Computed values

[DFT-r2SCAN] MoNi14Pt in Amm2: mean atoms-in-molecules (AIM) charge on Mo = 0.82 e, mean atoms-in-molecules (AIM) charge on Ni = 0.00 e, mean atoms-in-molecules (AIM) charge on Pt = -0.81 e
[DFT-r2SCAN] Ga2La8Pt in C2/m: mean atoms-in-molecules (AIM) charge on La = 0.73 e, mean atoms-in-molecules (AIM) charge on Pt = -2.27 e, mean atoms-in-molecules (AIM) charge on Ga = -1.77 e
[DFT-r2SCAN] CCoDy in P42/mmc: mean atoms-in-molecules (AIM) charge on Dy = 1.71 e, mean atoms-in-molecules (AIM) charge on Co = -0.06 e, mean atoms-in-molecules (AIM) charge on C = -1.65 e
[DFT-r2SCAN] RuY2Zn in Fm-3m: mean atoms-in-molecules (AIM) charge on Y = 1.50 e, mean atoms-in-molecules (AIM) charge on Ru = -2.04 e, mean atoms-in-molecules (AIM) charge on Zn = -0.97 e
[DFT-r2SCAN] Pd2Sn2Sr3 in Pbcm: mean atoms-in-molecules (AIM) charge on Sr = 1.33 e, mean atoms-in-molecules (AIM) charge on Pd = -1.04 e, mean atoms-in-molecules (AIM) charge on Sn = -0.95 e
[DFT-r2SCAN] RuY2Zn6 in P-3m1: mean atoms-in-molecules (AIM) charge on Y = 1.65 e, mean atoms-in-molecules (AIM) charge on Ru = -1.09 e, mean atoms-in-molecules (AIM) charge on Zn = -0.37 e
[r2SCAN+rVV10] Cr2Se6Tl3Zr in C2/m: mean atoms-in-molecules (AIM) charge on Tl = 0.48 e, mean atoms-in-molecules (AIM) charge on Cr = 1.23 e, mean atoms-in-molecules (AIM) charge on Zr = 2.05 e, mean atoms-in-molecules (AIM) charge on Se = -0.99 e
[r2SCAN+rVV10] Sr(SH)2·2H2O in C2/m: mean atoms-in-molecules (AIM) charge on Sr = 1.63 e, mean atoms-in-molecules (AIM) charge on O = -1.26 e, mean atoms-in-molecules (AIM) charge on H = 0.37 e, mean atoms-in-molecules (AIM) charge on S = -0.66 e